Calculated properties

Calculations on BaPtO3 (barium platinate) (P6_3mc) with PBEsol, harmonic yield a ratio of the lowest phonon gap's upper edge to its lower (1 if there is no gap) by PBEsol of 1.13, a zero-point energy by PBEsol of 58.7 meV per atom and a vibrational entropy at 298 K by PBEsol of 122.5 J/(mol K).
Calculations on lutetium cobaltite perovskite (LuCoO3) (Pnma) with PBEsol, harmonic yield a ratio of the lowest phonon gap's upper edge to its lower (1 if there is no gap) by PBEsol of 1.08, a zero-point energy by PBEsol of 67.2 meV per atom and a vibrational entropy at 298 K by PBEsol of 92.5 J/(mol K).
With PBEsol, harmonic, we obtain for MnGeN2 (manganese germanium nitride) (P-4m2) a ratio of the lowest phonon gap's upper edge to its lower (1 if there is no gap) by PBEsol of 1.32, a zero-point energy by PBEsol of 73.6 meV per atom, a vibrational entropy at 298 K by PBEsol of 72.8 J/(mol K) and a harmonic heat capacity at 298 K by PBEsol of 72.0 J/(mol K).
With PBEsol, harmonic, we obtain for Si2Tc2Th (I4/mmm) (element: Tc) a ratio of the lowest phonon gap's upper edge to its lower (1 if there is no gap) by PBEsol of 1.4, a zero-point energy by PBEsol of 40.2 meV per atom, a vibrational entropy at 298 K by PBEsol of 153.0 J/(mol K), a mean frequency of Tc's vibrations by PBEsol of 172 cm⁻¹, a mean force constant of Tc by PBEsol of 216 N/m and a root-mean-square displacement of Tc along one axis at 0 K by PBEsol of 0.0358 Å.
Calculations on O6Ra3Sn (Cmmm) with PBEsol, harmonic yield a ratio of the lowest phonon gap's upper edge to its lower (1 if there is no gap) by PBEsol of 1.59, a zero-point energy by PBEsol of 44.7 meV per atom, a vibrational entropy at 298 K by PBEsol of 309 J/(mol K) and a harmonic heat capacity at 298 K by PBEsol of 216 J/(mol K).
With PBEsol, harmonic, we obtain for Mn7O12Th (Im-3) a ratio of the lowest phonon gap's upper edge to its lower (1 if there is no gap) by PBEsol of 1.09, a zero-point energy by PBEsol of 60.3 meV per atom and a vibrational entropy at 298 K by PBEsol of 400 J/(mol K).
Calculations on ThTl3 (Pm-3m) with PBEsol, harmonic yield a ratio of the lowest phonon gap's upper edge to its lower (1 if there is no gap) by PBEsol of 1, a zero-point energy by PBEsol of 13.4 meV per atom, a vibrational entropy at 298 K by PBEsol of 211.2 J/(mol K) and a harmonic heat capacity at 298 K by PBEsol of 98.8 J/(mol K).
Calculations on YAgSe2 (P3m1) (element: Ag) with PBEsol, harmonic yield a ratio of the lowest phonon gap's upper edge to its lower (1 if there is no gap) by PBEsol of 1, a zero-point energy by PBEsol of 22.7 meV per atom, a vibrational entropy at 298 K by PBEsol of 167.6 J/(mol K), a harmonic heat capacity at 298 K by PBEsol of 96.4 J/(mol K), a mean frequency of Ag's vibrations by PBEsol of 78 cm⁻¹ and a root-mean-square displacement of Ag along one axis at 298 K by PBEsol of 0.147 Å.
With PBEsol, harmonic, we obtain for hexagonal lithium zinc antimonide (LiZnSb) (P6_3mc) (element: Sb) a ratio of the lowest phonon gap's upper edge to its lower (1 if there is no gap) by PBEsol of 1, a zero-point energy by PBEsol of 28.6 meV per atom, a vibrational entropy at 298 K by PBEsol of 109.2 J/(mol K), a harmonic heat capacity at 298 K by PBEsol of 70.8 J/(mol K), a mean frequency of Sb's vibrations by PBEsol of 111 cm⁻¹ and a root-mean-square displacement of Sb along one axis at 298 K by PBEsol of 0.114 Å.
In experiments on CsI (CsCl type, Pm-3m), the heat capacity is 52.8 J/(mol K). In experiments on CsI (Pm-3m), the standard entropy is 123.05 J/(mol K) (298.15 K). Calculations on rocksalt cesium iodide (CsI) (element: Cs) with PBEsol, harmonic yield a ratio of the lowest phonon gap's upper edge to its lower (1 if there is no gap) by PBEsol of 1, a zero-point energy by PBEsol of 8.9 meV per atom, a vibrational entropy at 298 K by PBEsol of 126.8 J/(mol K), a harmonic heat capacity at 298 K by PBEsol of 49.6 J/(mol K), a mean frequency of Cs's vibrations by PBEsol of 48 cm⁻¹ and a root-mean-square displacement of Cs along one axis at 298 K by PBEsol of 0.211 Å.
Calculations on BaHg2Pb2 (I4/mmm) (element: Ba) with PBEsol, harmonic yield a ratio of the lowest phonon gap's upper edge to its lower (1 if there is no gap) by PBEsol of 1.27, a zero-point energy by PBEsol of 11.7 meV per atom, a vibrational entropy at 298 K by PBEsol of 288.5 J/(mol K), a mean frequency of Ba's vibrations by PBEsol of 57 cm⁻¹, a mean force constant of Ba by PBEsol of 27 N/m and a root-mean-square displacement of Ba along one axis at 0 K by PBEsol of 0.0481 Å.
Calculations on Mo2Ti3Zn (P-3m1) with PBEsol, harmonic yield a ratio of the lowest phonon gap's upper edge to its lower (1 if there is no gap) by PBEsol of 1, a zero-point energy by PBEsol of 34.4 meV per atom and a vibrational entropy at 298 K by PBEsol of 180.0 J/(mol K).
Calculations on FLuTe (Pnma) with PBEsol, harmonic yield a ratio of the lowest phonon gap's upper edge to its lower (1 if there is no gap) by PBEsol of 1.27, a zero-point energy by PBEsol of 29.8 meV per atom and a vibrational entropy at 298 K by PBEsol of 112.8 J/(mol K).
With PBEsol, harmonic, we obtain for OsRuTe4 (P2/m) a ratio of the lowest phonon gap's upper edge to its lower (1 if there is no gap) by PBEsol of 1, a zero-point energy by PBEsol of 30.3 meV per atom, a vibrational entropy at 298 K by PBEsol of 198.6 J/(mol K) and a harmonic heat capacity at 298 K by PBEsol of 141.6 J/(mol K).
Calculations on C2KO3Ti4 (P6_3/mmc) (element: K) with PBEsol, harmonic yield a ratio of the lowest phonon gap's upper edge to its lower (1 if there is no gap) by PBEsol of 1.04, a zero-point energy by PBEsol of 69.7 meV per atom, a vibrational entropy at 298 K by PBEsol of 164 J/(mol K), a harmonic heat capacity at 298 K by PBEsol of 188 J/(mol K), a mean frequency of K's vibrations by PBEsol of 180 cm⁻¹ and a root-mean-square displacement of K along one axis at 298 K by PBEsol of 0.085 Å.
Calculations on Chevrel-phase Mo6S8Sn with PBEsol, harmonic yield a ratio of the lowest phonon gap's upper edge to its lower (1 if there is no gap) by PBEsol of 1.09, a zero-point energy by PBEsol of 43.7 meV per atom and a vibrational entropy at 298 K by PBEsol of 411 J/(mol K).
With PBEsol, harmonic, we obtain for AlLa3 (Pm-3m) a ratio of the lowest phonon gap's upper edge to its lower (1 if there is no gap) by PBEsol of 1.4, a zero-point energy by PBEsol of 17.2 meV per atom, a vibrational entropy at 298 K by PBEsol of 196.0 J/(mol K) and a harmonic heat capacity at 298 K by PBEsol of 97.6 J/(mol K).
Calculations on PbSnO3 (lead metastannate) (R3c) with PBEsol, harmonic yield a ratio of the lowest phonon gap's upper edge to its lower (1 if there is no gap) by PBEsol of 1.1, a zero-point energy by PBEsol of 50.5 meV per atom, a vibrational entropy at 298 K by PBEsol of 135.5 J/(mol K) and a harmonic heat capacity at 298 K by PBEsol of 105.0 J/(mol K).
With PBEsol, harmonic, we obtain for YbO (Fm-3m) a ratio of the lowest phonon gap's upper edge to its lower (1 if there is no gap) by PBEsol of 1.76, a zero-point energy by PBEsol of 44.1 meV per atom and a vibrational entropy at 298 K by PBEsol of 55.0 J/(mol K).
Calculations on CoH6Sc (C2/m) with PBEsol, harmonic yield a ratio of the lowest phonon gap's upper edge to its lower (1 if there is no gap) by PBEsol of 1.1, a zero-point energy by PBEsol of 162.9 meV per atom, a vibrational entropy at 298 K by PBEsol of 87.2 J/(mol K) and a harmonic heat capacity at 298 K by PBEsol of 88.8 J/(mol K).
With PBEsol, harmonic, we obtain for BaIn2Ga2 (I4/mmm) a ratio of the lowest phonon gap's upper edge to its lower (1 if there is no gap) by PBEsol of 1.32, a zero-point energy by PBEsol of 19.7 meV per atom and a vibrational entropy at 298 K by PBEsol of 222.0 J/(mol K).
With PBEsol, harmonic, we obtain for LiMgPtSn (F-43m) (element: Pt) a ratio of the lowest phonon gap's upper edge to its lower (1 if there is no gap) by PBEsol of 1.13, a zero-point energy by PBEsol of 35.5 meV per atom, a vibrational entropy at 298 K by PBEsol of 132.0 J/(mol K), a mean frequency of Pt's vibrations by PBEsol of 81 cm⁻¹, a mean force constant of Pt by PBEsol of 90 N/m and a root-mean-square displacement of Pt along one axis at 0 K by PBEsol of 0.0355 Å.
With PBEsol, harmonic, we obtain for NbTcTe (F-43m) (element: Te) a ratio of the lowest phonon gap's upper edge to its lower (1 if there is no gap) by PBEsol of 1, a zero-point energy by PBEsol of 33.4 meV per atom, a vibrational entropy at 298 K by PBEsol of 92.4 J/(mol K), a harmonic heat capacity at 298 K by PBEsol of 69.9 J/(mol K), a mean frequency of Te's vibrations by PBEsol of 156 cm⁻¹ and a root-mean-square displacement of Te along one axis at 298 K by PBEsol of 0.062 Å.
With PBEsol, harmonic, we obtain for CdBeSiO4 (I-4) a ratio of the lowest phonon gap's upper edge to its lower (1 if there is no gap) by PBEsol of 1.16, a zero-point energy by PBEsol of 89.5 meV per atom, a vibrational entropy at 298 K by PBEsol of 113.4 J/(mol K) and a harmonic heat capacity at 298 K by PBEsol of 112.7 J/(mol K).